{"compound": "LaNi3Si", "space_group": "P4mm", "method": "r²SCAN", "crystallographic density D_x [g cm⁻³]": 7.23}